{"compound": "NbNa₂CsO₄", "space_group": "I4̄2m, No. 121", "method": "HSE06", "calculated Eg [eV]": 5.46}
{"compound": "InV₂C", "space_group": "P6₃/mmc, No. 194", "method": "r2SCAN", "ε2 at 3 eV excluding the intraband (Drude) term": 15, "ε2 at 5 eV excluding the intraband (Drude) term": 12}